First-principles data

r²SCAN predicts that InMoO6Sb [P4_2nm, No. 102] has a rigidity modulus of 90.1 GPa, a Young's modulus of 237 GPa, a Poisson's ratio ν of 0.31, a calculated density of 6.59 g/cm³, a bulk modulus of elasticity of 208 GPa and a universal anisotropy index (5G_V/GR + KV/KR − 6) of 1.5.

r²SCAN gives CGaTi2Zr [P4/mmm, No. 123] a rigidity modulus of 90.3 GPa, a Young's modulus of 226 GPa, a Poisson's ratio ν of 0.25, a calculated density of 5.70 g/cm³, a bulk modulus of elasticity of 152 GPa and a universal anisotropy index (5G_V/GR + KV/KR − 6) of 0.67.

r²SCAN gives Sc2CoP [Amm2] a rigidity modulus of 68.7 GPa, a Young's modulus of 170 GPa, a Poisson's ratio ν of 0.23, a calculated density of 4.46 g/cm³, a bulk modulus of elasticity of 106 GPa and a universal anisotropy index (5G_V/GR + KV/KR − 6) of 0.39.

r²SCAN gives CuNaSe [P4/nmm, No. 129] a rigidity modulus of 23.3 GPa, a Young's modulus of 59.8 GPa, a Poisson's ratio ν of 0.28, a calculated density of 4.90 g/cm³, a bulk modulus of elasticity of 46.0 GPa and a universal anisotropy index (5G_V/GR + KV/KR − 6) of 0.53.